Simulation summary

- K₃Mn₂Br₈ [R3̄m, no. 166]: r²SCAN+U+rVV10 E_f -1.41 eV/atom
- CsScSnCl6 [P312]: hybrid DFT (HSE06) theoretical min. direct gap 4.24 eV, theoretical band gap with SOC 4.17 eV, theoretical min. direct gap (incl. SOC) 4.19 eV
- TlNiF6 [P-1]: r²SCAN+U hull distance 22 meV atom⁻¹, D_calc 6.10 g/cm³, spin-orbit-corrected formation energy per atom -1.897 eV/atom
- V₃SbO₉ [Cc, no. 9]: DFT (r2SCAN) C46 5.6 GPa
- MgMnS2 [R3m]: DFT (r2SCAN) incompressibility 60 GPa
- Li6AgAuO2 [P-6m2]: DFT (r2SCAN) hole effective mass (harmonic mean over directions) 0.147 mₑ
- Ni3PtO6 [P21/c]: r²SCAN+U intraband plasma frequency 1.22 eV, root-mean-square Fermi velocity 1.37 ×10⁵ m/s, ρλ 48.9 ×10⁻¹⁶ Ω m², ħω_p,min 1.07 eV, maximum Drude plasma frequency 1.39 eV, ρ × λ (best axis) 37.3 ×10⁻¹⁶ Ω m²
- Ta₂Nb₂CN [P3m1, no. 156], under biaxial strain of +1% in the (0001) plane: DFT-PBEsol frequency of the lowest Γ-point optical mode (negative values denote imaginary frequencies) 72.40 cm-1
- NaVMoO6 [Cm]: DFT (r2SCAN) valence-band hole effective mass at an angle of 2° to a 4.7 mₑ, effective hole mass parallel to b 7.7 mₑ, m* of holes at 2° from the normal to (001) 8.9 mₑ
- ZrNbCo₂ [P2₁/m, no. 11]: DFT (r2SCAN) ρλ along the worst axis 19.0 ×10⁻¹⁶ Ω m²
- Ba₈Rh₃S [R3̄m, no. 166]: r²SCAN+rVV10 number of electrons in occupied 5p states per Ba atom 6.0, band center ε_5p − E_F of occupied Ba states -13.96 eV, number of electrons in occupied 4d states per Rh atom 9.1, band center ε_4d − E_F of occupied Rh states -1.70 eV, number of electrons in occupied 3p states per S atom 5.5, band center ε_3p − E_F of occupied S states -3.59 eV
- Cs₂Tl₂NiPdSe₄ [Pmn2₁, no. 31], 2/2 SL: DFT (r2SCAN) average volume per atom 30.2 Å3/atom
- InNbO₄ [C2/m, no. 12], (001) surface plane, 13.3 Å thin film: DFT-PBEsol conduction band minimum below the vacuum level 5.50 eV
- LaScPd2Sn2 [P-3m1]: DFT (r2SCAN) E_f -0.96 eV/atom
- Sc₅CoAl₄ [P4/mmm, no. 123]: DFT (r2SCAN) C11 126 GPa, C12 60.2 GPa, C13 76.1 GPa, C33 89.3 GPa, C44 89.8 GPa, C66 92.6 GPa
- antifluorite Na₂Se: hybrid DFT (HSE06) theoretical min. direct gap 3.05 eV, theoretical band gap with SOC 2.92 eV, theoretical min. direct gap (incl. SOC) 2.92 eV
- Ba₂ThO₄ [Pbam, no. 55], (010) surface plane: DFT (r2SCAN) surface energy per unit area 0.74 J m⁻²
- Li₇Cu [C2/m, no. 12]: DFT (LDA) (remark: doubtful: it includes the strain energy of another functional's geometry) E_f 0.02 eV/atom
- Hf₃Zr₂Mn [Cmmm, no. 65]: DFT-PBEsol average volume per atom 19.8 Å3/atom
- Ta (110) deposited on TiO₂ (001) (brookite type): r²SCAN+rVV10 (remark: this method failed a lab check: a work of adhesion's change between two substrates) work of separation (WoS) 2.59 J m⁻², metal–substrate work of adhesion W_a (not exceeding 2σ_metal) 2.59 J m⁻², contact angle 95.4 degrees
- NaCs4NBr2 [R-3m]: DFT (r2SCAN) average volume per atom 38.2 Å3/atom
- Hf₂Pd₂GaBi [I4̄2d, no. 122]: DFT (r2SCAN) rigidity modulus 54.5 GPa, E-modulus 143 GPa, Poisson's ratio ν 0.31, D_calc 11.3 g/cm³, B 127 GPa, universal elastic anisotropy (A_U) 0.28
- BaPtCl₅ [C2/c, no. 15]: r²SCAN+rVV10 hull distance 37 meV atom⁻¹, E_coh 3.79 eV/atom, D_calc 4.91 g/cm³
- Na₅Sn₂ [R3̄m, no. 166]: DFT (r2SCAN) D(E_F) with spin-orbit interaction 0.26 per eV per atom